Calculated properties

CaAgAu<sub>2</sub> in No. 63 | r2SCAN | ΔE<sub>hull</sub> 61 meV atom⁻¹ | E<sub>coh</sub> per atom 3.46 eV atom⁻¹ | DOS(E<sub>F</sub>) 0.29 per eV per atom | bare Sommerfeld coefficient 2.76 mJ/(mol K²) | calculated density 11.11 g/cm³ | formation energy with SOC -0.498 eV atom⁻¹
Tl5NpS4 in C2/m | r²SCAN+rVV10 | ΔE<sub>hull</sub> 29 meV atom⁻¹ | E<sub>coh</sub> per atom 3.73 eV atom⁻¹ | DOS(E<sub>F</sub>) 0.19 per eV per atom | bare Sommerfeld coefficient 4.4 mJ/(mol K²) | calculated density 8.01 g/cm³ | formation energy with SOC -0.763 eV atom⁻¹
Ni2AuGe4 in R-3m | r2SCAN | ΔE<sub>hull</sub> 26 meV atom⁻¹ | E<sub>coh</sub> per atom 4.16 eV atom⁻¹ | DOS(E<sub>F</sub>) 0.32 per eV per atom | bare Sommerfeld coefficient 5.32 mJ/(mol K²) | calculated density 9.06 g/cm³ | formation energy with SOC -0.129 eV atom⁻¹
Ti<sub>2</sub>ZnGa in No. 225 | r2SCAN | ΔE<sub>hull</sub> 90 meV atom⁻¹ | E<sub>coh</sub> per atom 3.76 eV atom⁻¹ | DOS(E<sub>F</sub>) 0.60 per eV per atom | bare Sommerfeld coefficient 5.64 mJ/(mol K²) | calculated density 6.22 g/cm³
RhSn<sub>3</sub> in No. 64 | r2SCAN | ΔE<sub>hull</sub> 37 meV atom⁻¹ | E<sub>coh</sub> per atom 4.07 eV atom⁻¹ | DOS(E<sub>F</sub>) 0.29 per eV per atom | bare Sommerfeld coefficient 2.76 mJ/(mol K²) | calculated density 8.71 g/cm³ | formation energy with SOC -0.263 eV atom⁻¹
RhCu in No. 129 | r2SCAN | ΔE<sub>hull</sub> 35 meV atom⁻¹ | E<sub>coh</sub> per atom 4.63 eV atom⁻¹ | DOS(E<sub>F</sub>) 0.88 per eV per atom | bare Sommerfeld coefficient 4.14 mJ/(mol K²) | calculated density 10.87 g/cm³
Ti<sub>3</sub>NiRh<sub>2</sub> in No. 123 | r2SCAN | ΔE<sub>hull</sub> 50 meV atom⁻¹ | E<sub>coh</sub> per atom 5.57 eV atom⁻¹ | DOS(E<sub>F</sub>) 1.16 per eV per atom | bare Sommerfeld coefficient 16.32 mJ/(mol K²) | calculated density 7.92 g/cm³
Ba<sub>2</sub>SnGeSe<sub>5</sub> in No. 36 | r²SCAN+rVV10 | ΔE<sub>hull</sub> 52 meV atom⁻¹ | E<sub>coh</sub> per atom 4.13 eV atom⁻¹ | DOS(E<sub>F</sub>) 0.25 per eV per atom | bare Sommerfeld coefficient 5.22 mJ/(mol K²) | calculated density 5.37 g/cm³ | formation energy with SOC -1.300 eV atom⁻¹
Sr<sub>8</sub>PdGa<sub>2</sub> in No. 12 | r2SCAN | ΔE<sub>hull</sub> 71 meV atom⁻¹ | E<sub>coh</sub> per atom 2.45 eV atom⁻¹ | DOS(E<sub>F</sub>) 0.73 per eV per atom | bare Sommerfeld coefficient 18.9 mJ/(mol K²) | calculated density 3.82 g/cm³
Fe<sub>2</sub>Pd<sub>8</sub>Al in No. 12 | r2SCAN | ΔE<sub>hull</sub> 29 meV atom⁻¹ | E<sub>coh</sub> per atom 4.47 eV atom⁻¹ | DOS(E<sub>F</sub>) 0.50 per eV per atom | bare Sommerfeld coefficient 12.9 mJ/(mol K²) | calculated density 10.36 g/cm³
Zr<sub>2</sub>AuGa<sub>3</sub> in No. 69 | r2SCAN | ΔE<sub>hull</sub> 61 meV atom⁻¹ | E<sub>coh</sub> per atom 4.49 eV atom⁻¹ | DOS(E<sub>F</sub>) 0.35 per eV per atom | bare Sommerfeld coefficient 4.86 mJ/(mol K²) | calculated density 9.11 g/cm³ | formation energy with SOC -0.612 eV atom⁻¹
MgZnGe in P4/nmm | r2SCAN | ΔE<sub>hull</sub> 61 meV atom⁻¹ | E<sub>coh</sub> per atom 2.47 eV atom⁻¹ | DOS(E<sub>F</sub>) 0.22 per eV per atom | bare Sommerfeld coefficient 1.56 mJ/(mol K²) | calculated density 5.01 g/cm³
NdPt3 in Pm-3m | r2SCAN (remark: 4f levels left out) | ΔE<sub>hull</sub> 77 meV atom⁻¹ | DOS(E<sub>F</sub>) 0.66 per eV per atom | bare Sommerfeld coefficient 6.20 mJ/(mol K²) | calculated density 16.65 g/cm³ | formation energy with SOC -0.874 eV atom⁻¹
Sr<sub>3</sub>Pt<sub>2</sub>Sn<sub>2</sub> in No. 57 | r2SCAN | ΔE<sub>hull</sub> 0.0 meV atom⁻¹ | E<sub>coh</sub> per atom 4.25 eV atom⁻¹ | DOS(E<sub>F</sub>) 0.36 per eV per atom | bare Sommerfeld coefficient 6.02 mJ/(mol K²) | calculated density 7.66 g/cm³ | formation energy with SOC -0.903 eV atom⁻¹
Mg2Ni6C in P4/mmm | r2SCAN | ΔE<sub>hull</sub> 65 meV atom⁻¹ | E<sub>coh</sub> per atom 4.44 eV atom⁻¹ | DOS(E<sub>F</sub>) 0.14 per eV per atom | bare Sommerfeld coefficient 2.97 mJ/(mol K²) | calculated density 6.85 g/cm³
Rh2IrCu in P4/mmm | r2SCAN | ΔE<sub>hull</sub> 24 meV atom⁻¹ | E<sub>coh</sub> per atom 5.47 eV atom⁻¹ | DOS(E<sub>F</sub>) 0.77 per eV per atom | bare Sommerfeld coefficient 7.20 mJ/(mol K²) | calculated density 14.35 g/cm³ | formation energy with SOC -0.001 eV atom⁻¹
Ta3VSe8 in R-3m | r²SCAN+rVV10 | ΔE<sub>hull</sub> 11 meV atom⁻¹ | E<sub>coh</sub> per atom 5.22 eV atom⁻¹ | DOS(E<sub>F</sub>) 0.35 per eV per atom | bare Sommerfeld coefficient 9.8 mJ/(mol K²) | calculated density 7.50 g/cm³ | formation energy with SOC -0.923 eV atom⁻¹
Fe2MnSi in Fm-3m | r2SCAN | ΔE<sub>hull</sub> 84 meV atom⁻¹ | E<sub>coh</sub> per atom 4.49 eV atom⁻¹ | DOS(E<sub>F</sub>) 0.58 per eV per atom | bare Sommerfeld coefficient 5.48 mJ/(mol K²) | calculated density 7.49 g/cm³
Sc4CuGa in Cm | r2SCAN | ΔE<sub>hull</sub> 65 meV atom⁻¹ | E<sub>coh</sub> per atom 4.12 eV atom⁻¹ | DOS(E<sub>F</sub>) 0.51 per eV per atom | bare Sommerfeld coefficient 7.26 mJ/(mol K²) | calculated density 4.18 g/cm³
ScAu<sub>5</sub>Zn<sub>6</sub> in No. 71 | r2SCAN | ΔE<sub>hull</sub> 66 meV atom⁻¹ | E<sub>coh</sub> per atom 2.80 eV atom⁻¹ | DOS(E<sub>F</sub>) 0.28 per eV per atom | bare Sommerfeld coefficient 8.0 mJ/(mol K²) | calculated density 12.23 g/cm³ | formation energy with SOC -0.312 eV atom⁻¹
SrCoGe<sub>2</sub> in No. 63 | r2SCAN | ΔE<sub>hull</sub> 84 meV atom⁻¹ | E<sub>coh</sub> per atom 3.93 eV atom⁻¹ | DOS(E<sub>F</sub>) 0.48 per eV per atom | bare Sommerfeld coefficient 4.52 mJ/(mol K²) | calculated density 6.24 g/cm³
TiIrCuAl in F-43m | r2SCAN | ΔE<sub>hull</sub> 8 meV atom⁻¹ | E<sub>coh</sub> per atom 5.54 eV atom⁻¹ | DOS(E<sub>F</sub>) 0.84 per eV per atom | bare Sommerfeld coefficient 7.88 mJ/(mol K²) | calculated density 9.86 g/cm³ | formation energy with SOC -0.715 eV atom⁻¹
Ho<sub>2</sub>Ni<sub>2</sub>In in No. 127 | r2SCAN | ΔE<sub>hull</sub> 29 meV atom⁻¹ | DOS(E<sub>F</sub>) 0.57 per eV per atom | bare Sommerfeld coefficient 6.75 mJ/(mol K²) | calculated density 9.68 g/cm³
ScHf<sub>2</sub>Pt<sub>2</sub> in No. 127 | r2SCAN | ΔE<sub>hull</sub> 105 meV atom⁻¹ | E<sub>coh</sub> per atom 6.61 eV atom⁻¹ | DOS(E<sub>F</sub>) 0.77 per eV per atom | bare Sommerfeld coefficient 9.15 mJ/(mol K²) | calculated density 13.5 g/cm³ | formation energy with SOC -0.987 eV atom⁻¹
YPd2Ga2 in I4/mmm | r2SCAN | ΔE<sub>hull</sub> 32 meV atom⁻¹ | E<sub>coh</sub> per atom 4.42 eV atom⁻¹ | DOS(E<sub>F</sub>) 0.66 per eV per atom | bare Sommerfeld coefficient 7.75 mJ/(mol K²) | calculated density 8.05 g/cm³
ScTi<sub>4</sub>Co<sub>5</sub> in No. 123 | r2SCAN | ΔE<sub>hull</sub> 2 meV atom⁻¹ | E<sub>coh</sub> per atom 5.04 eV atom⁻¹ | DOS(E<sub>F</sub>) 0.51 per eV per atom | bare Sommerfeld coefficient 12.0 mJ/(mol K²) | calculated density 6.40 g/cm³
Co<sub>4</sub>Ni<sub>7</sub>Rh in No. 2 | r2SCAN | ΔE<sub>hull</sub> 18 meV atom⁻¹ | E<sub>coh</sub> per atom 4.74 eV atom⁻¹ | DOS(E<sub>F</sub>) 0.88 per eV per atom | bare Sommerfeld coefficient 24.8 mJ/(mol K²) | calculated density 9.49 g/cm³
NaNiUSe<sub>3</sub> in No. 63 | r2SCAN | ΔE<sub>hull</sub> 27 meV atom⁻¹ | E<sub>coh</sub> per atom 4.34 eV atom⁻¹ | DOS(E<sub>F</sub>) 0.36 per eV per atom | bare Sommerfeld coefficient 5.10 mJ/(mol K²) | calculated density 6.49 g/cm³ | formation energy with SOC -1.213 eV atom⁻¹
Pu<sub>2</sub>Br<sub>4</sub>F in No. 166 | r²SCAN+rVV10 | ΔE<sub>hull</sub> 25 meV atom⁻¹ | E<sub>coh</sub> per atom 4.36 eV atom⁻¹ | DOS(E<sub>F</sub>) 1.32 per eV per atom | bare Sommerfeld coefficient 21.84 mJ/(mol K²) | calculated density 6.97 g/cm³ | formation energy with SOC -2.254 eV atom⁻¹
Mg<sub>2</sub>Cu<sub>7</sub>Al<sub>12</sub> in No. 174 | r2SCAN | ΔE<sub>hull</sub> 78 meV atom⁻¹ | E<sub>coh</sub> per atom 3.65 eV atom⁻¹ | DOS(E<sub>F</sub>) 0.25 per eV per atom | bare Sommerfeld coefficient 12.4 mJ/(mol K²) | calculated density 4.35 g/cm³
Pd4Ag in Immm | r2SCAN | ΔE<sub>hull</sub> 17 meV atom⁻¹ | E<sub>coh</sub> per atom 3.87 eV atom⁻¹ | DOS(E<sub>F</sub>) 1.18 per eV per atom | bare Sommerfeld coefficient 13.85 mJ/(mol K²) | calculated density 11.53 g/cm³
Sc<sub>4</sub>Ga<sub>2</sub>S in No. 12 | r2SCAN | ΔE<sub>hull</sub> 58 meV atom⁻¹ | E<sub>coh</sub> per atom 4.54 eV atom⁻¹ | DOS(E<sub>F</sub>) 0.74 per eV per atom | bare Sommerfeld coefficient 12.25 mJ/(mol K²) | calculated density 4.19 g/cm³